Computed values

orthorhombic ZnScAlS4 (Imma, orthorhombic), temperature: 600 K; DFT (r2SCAN); median mean free path of heat-carrying phonons: 46 nm; v_median of heat-carrying phonons: 3.4 km/s; median phonon lifetime (heat-carrying modes): 12 ps
orthorhombic ZrVO2Cl2 (Pmm2, orthorhombic); r2SCAN+U+rVV10; largest on-site spin moment (sphere-integrated): 2.17 μ_B
rhombohedral ZrSn(BO3)2 (R-3, rhombohedral); DFT (r2SCAN); nearest-neighbour B–O distance: 1.38 Å; nearest-neighbour Zr–O distance: 2.10 Å; nearest-neighbour Sn–O distance: 2.55 Å
tetragonal W2AlSi3 (P4mm, tetragonal); DFT (r2SCAN); interband part of Im ε(ω) at a photon energy of 0.5 eV: 28; interband part of Im ε(ω) at a photon energy of 0.75 eV: 13; interband part of Im ε(ω) at a photon energy of 1 eV: 14; interband part of Im ε(ω) at a photon energy of 1.25 eV: 8.8; interband part of Im ε(ω) at a photon energy of 1.5 eV: 7.3; interband part of Im ε(ω) at a photon energy of 2 eV: 8.8